First-principles data

According to DFT (r2SCAN), tetragonal TlInSe$_2$ (#140) has a conventional cell volume of 461.1 Å³ and a number of formula units Z of 4.

At the DFT-PBEsol level, KNaCr$_2$F$_8$ (#71) shows a conventional cell volume of 345.6 Å³ and a number of formula units Z of 2.

According to PBE+D3(BJ), Cs$_3$BrI$_2$ (#12) has a conventional cell volume (24 atoms) of 1106 Å³ and a volume per atom of 46.10 Å³.

At the DFT (r2SCAN) level, Ge$_2$Ir$_3$O$_{10}$ (#65) shows a conventional cell volume of 610.2 Å³ and a number of atoms in the cell of 60.

At the DFT (r2SCAN) level, Co$_2$PtPd (#129) shows a conventional cell volume (8 atoms) of 105.4 Å³.

According to r2SCAN+U, NiCrO$_3$ (#161) has a conventional cell volume (hexagonal axes, 30 atoms) of 283.5 Å³.

At the hybrid DFT (HSE06) level, LiBC (#187) shows a conventional cell volume (Z = 1) of 22.88 Å³ and a volume per atom of 7.626 Å³.

According to r2SCAN+rVV10, CsTl$_3$Sn$_4$S$_6$ (#2) has a conventional cell volume (Z = 2) of 814.0 Å³.